r2SCAN run on CeCo2Ge2(101) surface (space group #139), top layer Ce, then Co finished: E_vac − EF = 2.32 eV
r2SCAN+rVV10 run on BaCuN(001) surface (space group #15) finished: E_vac − EF = 2.16 eV